First-principles data

At the r²SCAN level, the oxygen 1s core state in Ti6O in P-31c (reference: IrO2, in space group 136) shows a XPS binding energy referenced to E_F of 531.87 eV, a XPS binding energy shift of 1.87 eV, an initial-state BE shift of 1.25 eV and a final-state screening contribution to the chemical shift of 0.61 eV.
According to r²SCAN, the As 3d core level of chalcopyrite CdSnAs2 in I-42d (reference: arsenic, in space group 166) has a XPS binding energy referenced to E_F of 40.28 eV, a XPS binding energy shift of -1.42 eV, an initial-state BE shift of -1.40 eV and a final-state screening contribution to the chemical shift of -0.01 eV.
At the r²SCAN level, the molybdenum 3d core state in gamma-molybdenum monocarbide in P-6m2 (reference: molybdenum, in space group 229) shows a XPS binding energy referenced to E_F of 227.87 eV, a XPS binding energy shift of -0.03 eV, an initial-state BE shift of -0.14 eV and a final-state screening contribution to the chemical shift of 0.11 eV.
According to r²SCAN, the carbon 1s core state in antiperovskite Sc3SnC (reference: graphite, in space group 194) has a XPS binding energy referenced to E_F of 281.71 eV, a XPS binding energy shift of -2.69 eV, an initial-state BE shift of -1.32 eV and a final-state screening contribution to the chemical shift of -1.37 eV.
At the r²SCAN level, the Hf 4f core level of 1T-HfTe2 in P-3m1 (reference: hafnium, in space group 194) shows a XPS binding energy referenced to E_F of 15.63 eV, a XPS binding energy shift of 1.43 eV, an initial-state BE shift of 1.39 eV and a final-state screening contribution to the chemical shift of 0.04 eV.
According to HSE06, the yttrium 3d5/2 core state in yttrium dodecaboride (YB12) in Fm-3m has a XPS binding energy referenced to E_F of 154.63 eV.
According to r²SCAN, the carbon 1s core state in V4GaC3 in P63/mmc (reference: graphite, in space group 194) has a XPS binding energy referenced to E_F of 282.61 eV, a XPS binding energy shift of -1.79 eV, an initial-state BE shift of -0.53 eV and a final-state screening contribution to the chemical shift of -1.26 eV.
At the r²SCAN level, the aluminum 2p core state in Al7C3N3 in P63mc (reference: aluminium, in space group 225) shows a XPS binding energy referenced to E_F of 73.34 eV, a XPS binding energy shift of 0.64 eV, an initial-state BE shift of -0.46 eV and a final-state screening contribution to the chemical shift of 1.10 eV.
According to r²SCAN, the selenium 3d core state in Ti3Se4 in P63/m (reference: 2H-NbSe2, in space group 194) has a XPS binding energy referenced to E_F of 54.16 eV, a XPS binding energy shift of 1.06 eV, an initial-state BE shift of 0.84 eV and a final-state screening contribution to the chemical shift of 0.22 eV.
At the r²SCAN level, the cobalt 2p core state in CoNi3Si8 in Pm-3m (reference: CoTe2, in space group 164) shows a XPS binding energy referenced to E_F of 779.34 eV, a XPS binding energy shift of 1.28 eV, an initial-state BE shift of 1.17 eV and a final-state screening contribution to the chemical shift of 0.12 eV.
At the r²SCAN level, the Pt 4f core level of Yb3Pt3TlPb2 in Amm2 (reference: platinum, in space group 225) shows a XPS binding energy referenced to E_F of 71.61 eV, a XPS binding energy shift of 0.54 eV, an initial-state BE shift of -0.24 eV and a final-state screening contribution to the chemical shift of 0.78 eV.
According to r²SCAN, the nitrogen 1s core state in TiW3N4 in Pm-3m (reference: TiN, in space group 225) has a XPS binding energy referenced to E_F of 398.25 eV, a XPS binding energy shift of 1.08 eV, an initial-state BE shift of 1.26 eV and a final-state screening contribution to the chemical shift of -0.18 eV.
At the r²SCAN level, the Pt 4f core level of Pt2Sn3 in P63/mmc (reference: platinum, in space group 225) shows a XPS binding energy referenced to E_F of 72.08 eV, a XPS binding energy shift of 1.01 eV, an initial-state BE shift of 0.32 eV and a final-state screening contribution to the chemical shift of 0.69 eV.
According to r²SCAN, the Ca 2p core level of CaNi2As2 in I4/mmm (reference: calcium, in space group 225) has a XPS binding energy referenced to E_F of 345.55 eV, a XPS binding energy shift of -0.65 eV, an initial-state BE shift of -1.15 eV and a final-state screening contribution to the chemical shift of 0.50 eV.
According to r²SCAN, the tantalum 4f core state in TaW in Fd-3m (reference: tantalum, in space group 229) has a XPS binding energy referenced to E_F of 21.65 eV, a XPS binding energy shift of 0.05 eV, an initial-state BE shift of -0.10 eV and a final-state screening contribution to the chemical shift of 0.14 eV.